## PtF4 (platinum tetrafluoride) (space group Fdd2, #43)
r2SCAN results
minimum platinum–fluorine bond distance d_min: 1.88 Å

## BiSbSeTe2 (space group R3m)
rVV10 results
Hill shear modulus: 21.08 GPa
isotropic Young's modulus in the Voigt–Reuss–Hill (VRH) scheme: 53.04 GPa
elastic stiffness constant C11: 74.70 GPa
elastic stiffness constant C12: 20.76 GPa
elastic stiffness constant C13: 25.17 GPa
elastic stiffness constant C33: 44.95 GPa

## TiPtCuZn (space group F-43m)
r2SCAN results
density of states at the Fermi level with spin-orbit coupling: 0.69 per eV per atom
cohesive energy Ec including the spin-orbit interaction: 4.34 eV per atom

## Au3BaMg5 (space group Cmcm, #63)
r2SCAN results
Vzz at the Ba nucleus: -3.44 ×10²¹ V/m²
Ba quadrupolar coupling constant CQ (absolute value): 19.6 MHz
max. NQR freq. (Ba): 9.85 MHz

## Bi4Rh4Sr3 (space group I-42m, #121)
r2SCAN results
density of electronic states g(E) within roughly 0.4 eV on either side of the Fermi level: 0.598 states/eV per atom
spin polarisation near the Fermi level: 20.71 %
maximum spin magnetic moment on a single atom: 0.397 Bohr magnetons

## Al4CaRu (space group Pmma, #51)
r2SCAN results
real dielectric function ε1(633 nm): 8.9
Im(ε) at 633 nm: 17

## Fm-3m Ag(100) on P-3m1 BaMg2Sb2(10-11), fit 3
r2SCAN+rVV10 with HSE06 band edges results
remark: this method failed a lab check: a barrier's change between two metals on one substrate
electron barrier height: 0.402 eV
hole barrier height: 0.764 eV

## La6IrPt2Br3 (space group C2/m)
r2SCAN+rVV10 results
D(EF): 0.71 per eV per atom